When Y6RhSn2 in P-62m is calculated with r2SCAN, the Curie Weiss temperature is 231 K. We ran r2SCAN on tetragonal Sc9HfAl2 in P4/mmm and found that its Curie Weiss temperature is 218 K. We ran r2SCAN+U+rVV10 on triclinic NiCo5O12 in P-1 and found that its Curie Weiss temperature is -93 K. When orthorhombic Li5FeBr8 in Cmmm is calculated with r2SCAN+U, the Curie Weiss temperature is -16 K. When La2CoAgN in P4/mmm is calculated with r2SCAN, the Curie Weiss temperature is 488 K. When GdRuO3 in Pnma is calculated with r2SCAN, the Curie Weiss temperature is 3.7 K. We ran r2SCAN on hexagonal GdHSe in P-6m2 and found that its Curie Weiss temperature is -28 K. We ran r2SCAN+U+rVV10 on RbTlMnCl4 in P21/m and found that its Curie Weiss temperature is -3.9 K.